DFT results

* La₂Y₂O (space group P4/mmm): r2SCAN volume of the conventional unit cell (Z = 1) 134.7 Å³
* CoNi₂Fe₃ (space group C2/m): PBEsol unit cell volume (Z = 2) 129.2 Å³, volume per atom 10.77 Å³